1. Hg2SSe in I-42d: PET-OMAD-S (machine-learned potential) unit cell volume 432.2 Å³, number of formula units Z 4, volume per atom 27.01 Å³
2. lacunar spinel GaV4Se8 in F-43m: RPBE conventional cell volume 1114 Å³, number of formula units Z 4
3. tetragonal HfZn2Al in P4/mmm: DFT-r2SCAN unit cell volume 64.32 Å³, number of formula units Z 1
4. hexagonal La3SbS6 in P63: DFT-r2SCAN volume of the unit cell 557.0 Å³, number of formula units Z 2, volume per atom 27.85 Å³